Simulation summary

At the r2SCAN+rVV10 with HSE06 band edges level, aluminum(001) deposited on orthorhombic perovskite-type yttrium orthoaluminate (100) shows an n-type Schottky barrier height of 2.58 eV.
According to r2SCAN+rVV10 with HSE06 band edges, tetragonal magnesium fluoride (110) covered by tetragonal tin(100) (remark: this method failed a lab check: a barrier's change between two metals on one substrate) has an n-type Schottky barrier height of 2.41 eV and a p-type Schottky barrier height of 7.23 eV.
At the r2SCAN+rVV10 with HSE06 band edges level, tetragonal InGaSb<sub>2</sub>(100) [zincblende (110)] covered by face-centered cubic rhodium(110) (remark: this method failed a lab check: a barrier's change between two metals on one substrate) shows an n-type Schottky barrier height of 0.0768 eV and a p-type Schottky barrier height of 0.0357 eV.
At the r2SCAN+rVV10 with HSE06 band edges level, AgMg(110) deposited on zirconia(210) (polar orthorhombic hafnia type) shows an n-type Schottky barrier height of 1.10 eV.